DFT results

BaAuF6 (space group C2/m, No. 12) by r2SCAN => mean-field ordering temperature 2.7 K, Curie–Weiss temperature -0.94 K, total magnon bandwidth W_mag 2.0 meV
ZnRh2Te4 (space group Fd-3m, No. 227), T = 600 K by r2SCAN+rVV10 => median mean free path of heat carriers 65 nm, median group speed of heat-conducting phonon modes 2.0 km/s, median relaxation time τ of the heat carriers 27 ps
VRh3Al2 (space group P4/mmm, No. 123) by r2SCAN with spin–orbit coupling => magnetic anisotropy constant K 0.12 MJ/m³, E_MAE 0.062 meV per magnetic atom
Ca2AlSi (space group Amm2, No. 38) by PBEsol => bulk modulus K 47 GPa
CuNbO4 (space group P21/m) by r2SCAN => crystal density 4.80 g/cc, cohesive energy per atom 5.39 eV per atom
B2AsP (space group P-4m2, No. 115) by HSE06 (remark: doubtful: it includes the strain energy of another functional's geometry) => alloy formation enthalpy from the F-43m parent compounds BP and BAs 19.67 meV/atom
ordered SnS0.25Se0.75 (space group C2/m, No. 12), ε_[001] = -2.4%, uniaxial by optB86b-vdW => average volume per atom 26.2 Å³ per atom
NbS2 (space group R-3m, No. 166), biaxial ε∥ = -1.2%, (0001) plane by GFN1-xTB (tight binding) => electronic density of states near the Fermi level (within about 0.2 eV) 1.044 states/eV per atom, average electron speed at the Fermi level 2.097 10⁵ m/s, strain energy per atom 1.012 meV/atom, avg. in-plane stress (+ = tension) -1.181 GPa
AgIn5Se4S4 (space group P-42m, No. 111) by r2SCAN+rVV10 and r2SCAN => αe 0.568, polaron binding energy E_pol (electron) 14 meV, conduction-band polaron mass 0.17 m0, hole polaron coupling constant (Froehlich alpha) 1.93, binding energy of the hole polaron 47 meV, polaron-renormalized hole effective mass 2.2 m0
Bi3InO7 (space group C2221) by r2SCAN => modulus of volume elasticity 117 GPa
K2AuInCl6 (space group P1, No. 1) by r2SCAN+rVV10 => dNN(Au–Cl) 2.28 Å, dNN(In–Cl) 2.45 Å, dNN(K–Cl) 3.09 Å
CuFeCr4Se4S4 (space group F-43m, No. 216), T = 600 K by r2SCAN => phonon frequency below which 50% of the heat is carried for a grain size of 100 nm 59 cm⁻¹, phonon frequency below which 90% of the heat is carried for a grain size of 100 nm 117 cm⁻¹